Simulation summary

orthorhombic TlHgAsS3 (space group Cmce), (001) facet, Tl termination above AsS2 by r2SCAN+rVV10 → outer atoms move out from slab middle (Tl) -0.15 Å
monoclinic HgWO4 (space group C2/c), (110) facet, half a plane of Hg termination above O by r2SCAN meta-GGA → outer atoms move out from slab middle (Hg) -0.47 Å
tetragonal NiPt8 (space group I4/mmm), (110) facet, 3 Pt termination above NiPt2 by r2SCAN meta-GGA → outer atoms move out from slab middle (Pt) -0.06 Å
cubic AsTe (space group Fm-3m), (110) facet, AsTe termination above AsTe by r2SCAN+rVV10 → outer atoms move out from slab middle (As) -0.13 Å, outer atoms move out from slab middle (Te) -0.08 Å
L21 YAg2In, (110) facet, YAg2In termination above YAg2In by r2SCAN meta-GGA → outer atoms move out from slab middle (Y) 0.05 Å, outer atoms move out from slab middle (Ag) 0.04 Å, outer atoms move out from slab middle (In) -0.04 Å
monoclinic CuGeO3 (space group P21/c), (10-2) facet, O termination above CuGeO by r2SCAN meta-GGA → outer atoms move out from slab middle (O) -0.26 Å
orthorhombic AgAsS (space group Pnma), (010) facet, AgAsS termination above AgAsS by r2SCAN meta-GGA → outer atoms move out from slab middle (Ag) -0.66 Å, outer atoms move out from slab middle (As) 0.00 Å, outer atoms move out from slab middle (S) 0.05 Å
orthorhombic Ba2InSbSe5 (space group Cmc21), (010) facet, Se termination above Se by r2SCAN+rVV10 → outer atoms move out from slab middle (Se) -0.03 Å
orthorhombic ordered HgSe0.25S0.75 (space group Pmn21), (010) facet, Hg2SeS termination above Hg2S2 by r2SCAN+rVV10 → outer atoms move out from slab middle (Hg) -0.64 Å, outer atoms move out from slab middle (S) 0.20 Å, outer atoms move out from slab middle (Se) 0.32 Å
orthorhombic Pr3Mn4Sn4 (space group Immm), (011) facet, Pr termination above Mn and Sn by r2SCAN meta-GGA → outer atoms move out from slab middle (Pr) -0.12 Å
tetragonal Ba4Bi3O10 (space group I4/mmm), (105) facet, half a plane of Ba2O termination above O by r2SCAN meta-GGA → outer atoms move out from slab middle (O) -0.49 Å, outer atoms move out from slab middle (Ba) -0.41 Å
monoclinic Ba2V3O9 (space group P21), (100) facet, O (out of 3 O) termination above 2 O (out of 3 O) and V by r2SCAN meta-GGA → outer atoms move out from slab middle (O) -0.26 Å
tetragonal ErB2C2 (space group P4/mbm), (101) facet, half a plane of Er termination above BC by r2SCAN meta-GGA → outer atoms move out from slab middle (Er) -0.20 Å
Sc2Rh5ZnB2 (space group P4/mbm), (110) surface, ending in half a plane of Zn over ScRh2 by r2SCAN meta-GGA → outer atoms move out from slab middle (Zn) -0.13 Å
alpha-CsHF2, (101) facet, half a plane of Cs termination above F by r2SCAN meta-GGA → outer atoms move out from slab middle (Cs) -0.06 Å
hexagonal EuZnSi (space group P63/mmc), (10-12) facet, ZnSi termination above 2 Eu by r2SCAN meta-GGA → outer atoms move out from slab middle (Si) -0.24 Å, outer atoms move out from slab middle (Zn) -0.18 Å
orthorhombic Y2PdCuAl4 (space group Amm2), (100) facet, half a plane of YCu termination above Al by r2SCAN meta-GGA → outer atoms move out from slab middle (Cu) -0.52 Å, outer atoms move out from slab middle (Y) -0.17 Å
full-Heusler Co2FeAl, (110) facet, Co2FeAl termination above Co2FeAl by r2SCAN meta-GGA → outer atoms move out from slab middle (Fe) -0.09 Å, outer atoms move out from slab middle (Al) 0.05 Å, outer atoms move out from slab middle (Co) 0.01 Å
hexagonal CaZnSn (space group P63/mmc), (11-24) facet, CaZnSn termination above CaZnSn by r2SCAN meta-GGA → outer atoms move out from slab middle (Zn) -0.24 Å, outer atoms move out from slab middle (Sn) 0.31 Å, outer atoms move out from slab middle (Ca) -0.11 Å
orthorhombic ordered Cd0.5Zn0.5Se (space group Pnma), (015) facet, Zn termination above Se by r2SCAN+rVV10 → outer atoms move out from slab middle (Zn) -0.52 Å
tetragonal CuAl3P2Se2 (space group P-4m2), (001) facet, half a plane of Cu termination above Se by r2SCAN meta-GGA → outer atoms move out from slab middle (Cu) -1.21 Å
orthorhombic V2O5 (space group Pnma), (011) facet, O termination above V by r2SCAN+rVV10 → outer atoms move out from slab middle (O) -0.06 Å
orthorhombic DyAgSe2 (space group P212121), (001) facet, Se termination above DyAg, Se and Se by r2SCAN meta-GGA → outer atoms move out from slab middle (Se) 0.08 Å
monoclinic ZnFe2(AsO4)2(OH)2 (space group P21/c), (010) facet, O termination above FeAsO3H by r2SCAN+U → outer atoms move out from slab middle (O) 0.01 Å